Computed values

## TaNbWMn (Imm2)
r²SCAN+rVV10 results
volume of the unit cell: 123.8 Å³
number of formula units Z: 2

## Cu3BiS4 (P-43m, #215)
HSE06 hybrid DFT results
volume of the unit cell (Z = 1): 162.9 Å³

## NaLiCl2 (P4/mmm)
TPSS results
volume of the unit cell (4 atoms): 80.77 Å³

## MoNiSiGe (Pmm2, #25)
DFT (PBE) results
volume of the unit cell: 163.4 Å³
number of formula units Z: 3
volume per atom: 13.62 Å³

## Ca3C (Cmme, #67)
DFT (PBEsol) results
volume of the unit cell (16 atoms): 437.8 Å³

## ZrSi2-type titanium digermanide
r2SCAN meta-GGA results
volume of the unit cell (Z = 4): 192.8 Å³

## CaPtGe (P21/c, #14)
r2SCAN meta-GGA results
volume of the unit cell (Z = 4): 249.2 Å³
volume per atom: 20.77 Å³

## ZrPtSe4 (P-3m1)
PBE+D3(BJ) results
volume of the unit cell: 133.4 Å³
number of atoms in the cell: 6

## CoWP2 (P63/mmc)
DFT-LDA results
volume of the unit cell (8 atoms): 101.6 Å³

## GdRu2Ge2 (I4/mmm)
r2SCAN meta-GGA results
volume of the unit cell: 178.1 Å³
number of atoms in the cell: 10

## HfZr3Se8 (C2/m)
DFT-LDA results
volume of the unit cell: 507.9 Å³
number of atoms in the cell: 24

## KLaIrO4 (I4mm, #107)
SevenNet-l3i5 (machine-learned potential) results
volume of the unit cell: 199.9 Å³
number of formula units Z: 2

## Ca2PtBi3 (R32, #155)
PET-OMat-S (machine-learned potential) results
remark: doubtful: this method may have relaxed the cell to another structure than the given one
volume of the unit cell (hexagonal axes, 36 atoms): 1115 Å³
volume per atom: 30.98 Å³

## Sn5Si3 (Cm, #8)
DFT (PBEsol) results
volume of the unit cell: 459.6 Å³
number of formula units Z: 2

## Ca3P2 (P-3m1)
PET-MAD-S 1.6 (machine-learned potential) results
volume of the unit cell (5 atoms): 132.3 Å³

## Be2GeSiP4 (I-4, #82)
r2SCAN meta-GGA results
volume of the unit cell: 273.2 Å³
number of formula units Z: 2
volume per atom: 17.07 Å³